{"compound": "Ti11Pt4Zn9", "space_group": "Cmmm", "method": "DFT (r2SCAN)", "cell volume V (48 atoms) [Å³]": 754.6}
{"compound": "NiPt", "space_group": "R3̄m", "method": "MEAM (force field)", "cell volume V (hexagonal axes, Z = 3) [Å³]": 79.16}
{"compound": "SnGe₃", "space_group": "P3m1", "method": "DFT-PBE", "cell volume V [Å³]": 107.5, "number of atoms in the cell": 4}
{"compound": "alpha-Al2O3", "space_group": "R-3c", "method": "DFT-PBEsol", "cell volume V (hexagonal axes) [Å³]": 256.8, "number of atoms in the cell": 30}
{"compound": "W3Cu2", "space_group": "I4/mmm", "method": "r2SCAN+SOC", "cell volume V (Z = 2) [Å³]": 142.9}
{"compound": "C₁₀H₈N₂S₂", "space_group": "P2₁/c", "method": "r2SCAN+D3(BJ)", "cell volume V (44 atoms) [Å³]": 464.2}
{"compound": "ScRh₃Al₂", "space_group": "P3̄m1", "method": "DFT (r2SCAN)", "cell volume V [Å³]": 171.0, "number of formula units Z": 2}
{"compound": "La₂Pd", "space_group": "Pnma", "method": "PET-OMat-S (machine-learned potential)", "cell volume V [Å³]": 353.6, "number of atoms in the cell": 12}
{"compound": "AlBP₂", "space_group": "P6̄m2", "method": "DFT (LDA)", "cell volume V (12 atoms) [Å³]": 196.7}
{"compound": "In4PAsSb2", "space_group": "P-4m2", "method": "DFT-PBEsol", "cell volume V [Å³]": 244.6, "number of formula units Z": 1}
{"compound": "Ti₂Fe₄SnC", "space_group": "P4/mmm", "method": "DFT-PBEsol", "cell volume V (8 atoms) [Å³]": 91.58, "volume per atom [Å³]": 11.45}
{"compound": "alpha-cesium tin bromide", "method": "r2SCAN+rVV10", "cell volume V (Z = 1) [Å³]": 192.3}
{"compound": "Sr8PdBi5", "space_group": "I-4", "method": "r2SCAN+rVV10", "cell volume V [Å³]": 1002, "number of formula units Z": 2}
{"compound": "Gd₂LaRu₈C₆", "space_group": "Fmmm", "method": "PBE+U", "cell volume V [Å³]": 897.6, "number of atoms in the cell": 68}
{"compound": "Sr₅P₂O₂", "space_group": "I4/mmm", "method": "DFT (r2SCAN)", "cell volume V [Å³]": 1371, "number of formula units Z": 6}
{"compound": "Hg₃S₂Se", "space_group": "Cmc2₁", "method": "DFT-PBEsol", "cell volume V [Å³]": 635.3, "number of formula units Z": 4, "volume per atom [Å³]": 26.47}